Task: estimate the Boltzmann equation in r2SCAN, with K's mass set to 133 result for cubic K8SnSb4 (Fd-3m, #227) (temperature: 300, mass of: K, mass: 133.0).
Answer: relative coherence contribution to the lattice thermal conductivity at 300 K (BTE, r2SCAN, one element's mass changed) 17.00 %, Γ_4ph/Γ_total of heat-carrying phonons at 300 K (r2SCAN, BTE, mass of one element changed) 6.0 %, mean free path Λ_50 at which the normalized cumulative κ_lat reaches 0.5 (r²SCAN BTE, one element's mass modified, T = 300 K) 34.3 nm, κ_ph,a (300 K, r2SCAN BTE, modified mass for one atomic species) 0.53 W m⁻¹ K⁻¹, b-direction κ_ph at 300 K from the Peierls–Boltzmann equation at the r²SCAN level, with one element assigned a different atomic mass 0.53 W m⁻¹ K⁻¹ and phonon thermal conductivity in the c direction at 300 K from the BTE with r2SCAN force constants and one element assigned a different mass 0.53 W m⁻¹ K⁻¹

Task: estimate the r2SCAN with HSE06 band edges result for a Zn vacancy (V(Zn)) in orthorhombic ordered Cd0.2Zn0.8Se0.8S0.2 (Imm2, #44) (Wyckoff position 4d (0, 0.2, 0.02), growth conditions most favorable for the defect) (remark: further charges may be stable).
Answer: defect formation energy at the valence band maximum (q = +2) 1.48 eV, defect formation energy at the valence band maximum (q = 0) 2.23 eV, defect formation energy at the valence band maximum (q = -1) 2.53 eV and defect formation energy at the valence band maximum (q = -2) 3.61 eV

Q: What does HSE06 hybrid DFT give for monoclinic C14H21BrO3 (P21, #4)?
A: The calculated energy gap is 5.75 eV.

Task: estimate the r2SCAN+rVV10 result for the (51-2) surface of monoclinic La3Si3Cl2 (C2/m, #12) (SiCl termination above La2Si2Cl).
Answer: electron work function 3.10 eV

Task: estimate the r2SCAN meta-GGA result for CuAu-ordered In0.5Ga0.5P (P-4m2, #115).
Answer: rate of change of band-gap energy with temperature at 300 K -0.38 meV/K, band gap ZPR -79 meV, band gap renormalization at 300 K -151 meV, temperature-induced bandgap shift from 0 K to 300 K -72 meV and average electronic permittivity ε_el 9.70

Task: estimate the r2SCAN meta-GGA result for orthorhombic Ti2Ir3Pt3 (Pmmm, #47).
Answer: nearest-neighbour bond length d(Ti–Ir) 2.70 angstrom, nearest-neighbour bond length d(Ir–Pt) 2.72 angstrom and shortest Pt–Pt bond length 2.74 angstrom

Task: estimate the r2SCAN meta-GGA result for Sc8ZrN6 (R-3).
Answer: work of adhesion W_ad on Cu(111) (r2SCAN) 3.34 J/m², specific interfacial energy in contact with copper (111) using the r2SCAN functional -0.20 J/m² and r2SCAN wetting ratio with Cu(111) 1.07

Q: What does r2SCAN meta-GGA give for orthorhombic praseodymium metaphosphate (C2221, #20)?
A: The ΔE_f is -2.71 eV atom⁻¹.

Task: estimate the r2SCAN+rVV10 result for monoclinic KLaGeSe4 (P21, #4).
Answer: avg. Bader charge (K) 0.84 e, avg. Bader charge (La) 1.87 e, avg. Bader charge (Ge) 1.00 e and avg. Bader charge (Se) -0.93 e

Task: estimate the r2SCAN+rVV10 result for orthorhombic CaAg2Bi2 (Cmcm, #63).
Answer: density of states at the Fermi energy 0.45 per eV per atom

Q: What does r2SCAN meta-GGA give for CaSO3 (Ama2)?
A: The convex hull distance ΔE_hull is 142 meV per atom, the atomization energy per atom is 4.97 eV atom⁻¹ and the ρ is 2.86 g/cm³.

Task: estimate the r2SCAN+U and HSE06 result for monoclinic YBi3Cr4O12 (Pm, #6) (remark: signs depend on the cell's orientation).
Answer: piezoelectric modulus d31 -0.2 pC/N, piezoelectric modulus d32 -0.7 pC/N, piezoelectric modulus d33 0.0 pC/N and piezoelectric modulus d35 0.9 pC/N

Task: estimate the r2SCAN+rVV10 result for monoclinic CsZnSnBr5 (C2/c, #15).
Answer: Sn 5p orbital occupancy per atom 1.4, Br 4p orbital occupancy per atom 5.5 and centre of gravity of the occupied Br 4p states with respect to the top of the valence band -2.44 eV

Q: What does r2SCAN meta-GGA give for orthorhombic SrHo2S4 (Pnma, #62) (at T = 300 K)?
A: The median heat-carrier speed in the most thermally conductive direction is 1.6 km s⁻¹ and the median τ of heat-carrying phonons along the κ_max direction is 9.2 ps.

Q: What does r2SCAN meta-GGA give for trigonal ordered Ba0.5Ca0.5PtAs (P-3m1, #164)?
A: The ΔE_f is -1.13 eV atom⁻¹.

Q: What does PBE0 give for a Sr–Sr defect pair (Sr(Hf)–Sr(Hf)) in polar orthorhombic hafnium oxide (Pca21, #29) (remark: the host may rearrange around Sr_Hf–Sr_Hf(+2); the host may rearrange around Sr_Hf(+1))?
A: The binding energy (Sr(Hf)⁺ + Sr(Hf)⁺ ⇌ (Sr(Hf)-Sr(Hf))²⁺, energy released on pairing) is 0.12 eV.